First-principles data

cubic Rb2CoF6 [Fm-3m] by r2SCAN+U shifted to the HSE06 gap -> photon energy hν at the 10 per micron onset of direct absorption 5.02 eV, optical absorption coefficient for vertical transitions at a wavelength of 589 nm 0.00 per μm, theoretical maximum power conversion efficiency of a 0.5 μm thick solar cell from direct absorption 0.0 %
monoclinic Sr2CAs2ClBr [Cm] by DFT (PBEsol) -> formation enthalpy -0.96 eV/atom
monoclinic Ba2Pd6BiSb [C2/m] by r2SCAN+rVV10 -> hyperbolic bandwidth 0.00 eV, mean imaginary dielectric constant ε₂ due to interband transitions at wavelengths of 800 to 2500 nm 23
triclinic FeSi4As4 [P1], silicon vacancy defect, site 1a at 0.24 0.35 0.44 by r2SCAN with HSE06 band edges (remark: further charges may be stable) -> number of unpaired electrons in the +1 charge state 1, number of unpaired electrons in the -1 charge state 1, number of unpaired electrons in the -3 charge state 1
YPd5Al2 [I4/mmm], (103) surface, ending in half a plane of Al over Pd by DFT (r2SCAN) -> avg. surface energy γs 1.79 J m⁻², mean direction-averaged surface stress (tensile positive) 0.8 N/m
InMoF6 [C2/m] by hybrid DFT (HSE06) -> calculated Eg^dir 3.34 eV
Sc6Cu16Al7 [Fm-3m] by DFT (r2SCAN) -> Sc 3d electron count per atom (filled states) 1.9, DOS-weighted average of E − EF over occupied Sc 3d states -1.79 eV, Cu 3d electron count per atom (filled states) 9.7, DOS-weighted average of E − EF over occupied Cu 3d states -3.50 eV, Al 3p electron count per atom (filled states) 2.9, DOS-weighted average of E − EF over occupied Al 3p states -3.17 eV
tetragonal La2Ni3AgGa4 [P-4m2] by DFT (r2SCAN) -> shear modulus μ 21.5 GPa, tensile modulus 60.2 GPa, Poisson's ratio 0.40, crystallographic density Dx 7.65 g/cm^3, bulk modulus (K) 101 GPa, universal anisotropy factor AU 5.0
tetragonal La4Si2Sb [I-42d], copper replacing silicon, 1 in 8 by DFT (r2SCAN) -> lattice parameter along the a axis 9.509 Å, lattice constant c 9.373 Å, ⟨d⟩ from the doped site to its 8 NNs 3.277 Å, per-atom volume change ΔV/V0 -0.371 %
orthorhombic Cs2Cd3Te4 [Ibam] by DFT (r2SCAN) -> formation enthalpy -0.89 eV/atom
brannerite-type CuV2O6 [C2/m] by r2SCAN+U -> V/N 11.0 Å³/atom
tetragonal Ca3Sc2O6 [I4/mmm], on the lattice of Ca3Al2O6 by r2SCAN+D3(BJ) -> lowest zone-centre optic mode frequency (negative when imaginary) 83.98 cm⁻¹, average ε∞ 3.971, static refractive index n(0) averaged over directions 1.993, birefringence Δn (ne − no) -0.018
monoclinic C13H13ClN2O3 [P21] by r2SCAN+rVV10 shifted to the HSE06 gap -> refractive index n (λ → ∞) 1.77, clamped-ion dielectric permittivity ε(∞) 3.13, index of refraction n for 589 nm light 1.82, birefringence in the long-wavelength limit 0.242, refractive-index anisotropy at 589 nm 0.282, Abbe coefficient 18
monoclinic W4Nb3Mo [Cm] by DFT (r2SCAN) -> lattice parameter along the a axis 5.551 Å, b-axis lattice constant 9.059 Å, lattice constant c 5.571 Å, crystallographic density Dx 13.96 g/cm^3, mean distance to the closest neighbouring atom 2.756 Å, β (conventional cell) 109.5 deg
orthorhombic Fe2Rh2Pt5 [Fmmm] by DFT (r2SCAN) -> iron electric field gradient (Vzz) -1.29 ×10²¹ V/m², rhodium electric field gradient (Vzz) -1.27 ×10²¹ V/m²
cubic Nb [Im-3m] by DFT (r2SCAN) -> longitudinal sound speed 4.91 km/s, transverse speed of sound 1.63 km/s, Debye temp. 197 K [lab value: longitudinal speed of sound = 4.92 km/s (polycrystal, 293 K), transverse speed of sound = 2.039 km/s (bcc, polycrystal, textured, <110> along BD), Debye temperature = 277 K (calorimetric, low-temperature specific heat)]
CdZn2Sb3 [Pbca] by DFT (r2SCAN) -> crystallographic density Dx 6.48 g/cm^3, energy relative to competing phases 14 meV per atom, E_coh per atom 2.01 eV/atom
hexagonal BN(0001) with a TiPtSn(110) overlayer by r2SCAN+rVV10 -> ideal work of separation 0.369 J m⁻², shortest interatomic distance across the interface 3.33 Å, interfacial dipole 0.749 eV
tetragonal ZrSiO4 [I41/amd], neutral silicon vacancy defect, Si-rich by DFT (r2SCAN) -> variation of the total magnetic moment 0.0 μ_B
Ca3La2Ru2 [C2/m] by DFT (r2SCAN) -> imaginary part of the dielectric constant due to interband transitions at 3 eV 11, imaginary part of the dielectric constant due to interband transitions at 5 eV 4.6
MgZn5CdS7 [Cm] by r2SCAN+rVV10 -> V/N 20.5 Å³/atom
antiferrodistortive SrTiO3, hole-type charge carriers by r2SCAN + SOC -> thermoelectric power (TEP) at 600 K with doping of 1e+18 per cubic centimetre 808 μV/K, thermoelectric power (TEP) at 600 K with doping of 1e+19 per cubic centimetre 610 μV/K, thermoelectric power (TEP) at 600 K with doping of 1e+20 per cubic centimetre 412 μV/K, thermoelectric power (TEP) at 600 K with doping of 1e+21 per cubic centimetre 220 μV/K
monoclinic Rb2Na2PuSe4 [C2/m] by hybrid DFT (HSE06) -> calculated Eg^dir 1.44 eV
rhombohedral TaCoSi [R-3m] by SevenNet-l3i5 (machine-learned potential) -> modulus of rigidity (Hill average) 52.87 GPa, Young's modulus (Voigt–Reuss–Hill average) 143.8 GPa, C11 250.4 GPa, C12 161.7 GPa, C13 133.5 GPa, C33 198.5 GPa
Sr2GaGe [Amm2] by hybrid DFT (HSE06) -> D(E) averaged from about 0.2 eV below to about 0.2 eV above EF 0.276 states/eV per atom, average electron speed at the Fermi level 4.685 10⁵ m/s
olivine FePO4 [Pnma], (110) surface, ending in O over O, P, half a plane of O, Fe, half a plane of O, O, O and P, from the bulk band edges by r2SCAN+U -> valence band maximum below the vacuum level 10.28 eV
orthorhombic In2AlN3 [Cmc21] by evGW0 from r2SCAN -> minimum direct band gap (evGW0) 2.30 eV
cubic Mg4P6ON12 [I-43m], hole-type charge carriers by HSE06 + SOC -> thermoelectric power (TEP) at 900 K with doping of 1e+18 per cubic centimetre 853 μV/K, thermoelectric power (TEP) at 900 K with doping of 1e+19 per cubic centimetre 655 μV/K, thermoelectric power (TEP) at 900 K with doping of 1e+20 per cubic centimetre 457 μV/K, thermoelectric power (TEP) at 900 K with doping of 1e+21 per cubic centimetre 257 μV/K
monoclinic Pt6Cu5Al [C2/m], zinc replacing copper (site 3 of 3), 1 in 15 by DFT (r2SCAN) -> D(E) averaged from about 0.4 eV below to about 0.4 eV above EF 0.510 states/eV per atom
RhSnTe [P21/c] by HSE06 + SOC -> undoped Seebeck coefficient along the third-best conducting direction at room temperature -386 μV/K, undoped Seebeck coefficient along the third-best conducting direction at 600 K -8 μV/K, undoped Seebeck coefficient along the third-best conducting direction at 900 K 8 μV/K
tetragonal In2TeS2 [I41md] by r2SCAN+rVV10 -> lattice thermal conductivity along the most conductive direction at room temperature (BTE, r2SCAN) 1.80 W/m-K
triclinic CuZn3InS5 [P1] by DFT (r2SCAN) -> electron effective mass mn* (density of states) 0.19 m0, effective density of states in the conduction band at room temperature 2.1e+18 cm^-3, gap to the next-higher conduction band 0.75 eV, hole mass 1.7 m0, hole density-of-states effective mass 2.0 m0, Nv at room temperature 7.1e+19 cm^-3